Calculated properties

AgCd3Hf3F20 [P63/m] by r2SCAN -> net magnetic moment per f.u. 0.00 μ_B
CaOsRh2B2 [Cmmm] by r2SCAN (remark: the magnetic order is undecided) -> net magnetic moment per f.u. 0.00 μ_B